First-principles data

SiTi<sub>2</sub> (space group #194), (11-20)-oriented surface, film thickness 8.8 Å / HSE (remark: doubtful: it includes the strain energy of another functional's geometry) / surface energy σ 2.1 J/m2
KF (space group Pm-3m) / r²SCAN / computed minimum direct energy gap 7.75 eV; vs experiment: KF (rock salt, Fm-3m): band gap 10.8 eV (mostly low-temperature values)
FeNi<sub>2</sub>O<sub>6</sub>Sn (space group #146) / r²SCAN+U / per-atom electron population of the occupied Ni(3d) states 8.1 / occupied Ni 3d band center relative to the Fermi level -3.27 eV / per-atom electron population of the occupied Fe(3d) states 5.6 / occupied Fe 3d band center relative to the Fermi level -6.09 eV / per-atom electron population of the occupied Sn(5s) states 0.6 / occupied Sn 5s band center relative to the Fermi level -7.02 eV
chalcopyrite AlAs<sub>2</sub>Ga, As-on-Al antisite defect (As<sub>Al</sub>) / r²SCAN with HSE06 band edges (remark: further charges may be stable) / PL FWHM (300 K, electron capture, initial charge +1) 0.22 eV